Within r2SCAN+rVV10, tetragonal Zn₂PAt (space group I4̄2d, no. 122) is found to have an energy above hull (E_hull) of 0.0 meV atom⁻¹, a volumetric mass density of 5.87 g/cm³ and an energy of formation including the spin-orbit interaction of -0.296 eV atom⁻¹.
Within r2SCAN+rVV10, monoclinic SnBaS₃ (space group C2/c, no. 15) is found to have an energy above hull (E_hull) of 60 meV atom⁻¹, an atomization energy per atom of 4.30 eV atom⁻¹, a volumetric mass density of 4.57 g/cm³ and an energy of formation including the spin-orbit interaction of -1.309 eV atom⁻¹. Experimentally, SnBaS3 (monoclinic) has a density of 4.14 g/cm³ (experimental).
alpha-indium iodate was studied in r2SCAN, where its energy above hull (E_hull) equals 9 meV atom⁻¹, its atomization energy per atom equals 3.03 eV atom⁻¹, its volumetric mass density equals 5.01 g/cm³ and its energy of formation including the spin-orbit interaction equals -0.575 eV atom⁻¹.
Within r2SCAN+U, tetragonal Cr₂InCaO₈ (space group I4̄m2, no. 119) is found to have an energy above hull (E_hull) of 101 meV atom⁻¹ and a volumetric mass density of 4.14 g/cm³.